{"formula": "SnBiSbTe₄", "sg": "R3m", "case": "free-standing 2D crystal, 1 layer", "xc": "rev-vdW-DF2", "remark": "doubtful", "cleavage energy E_cl [J m⁻²]": 0.4}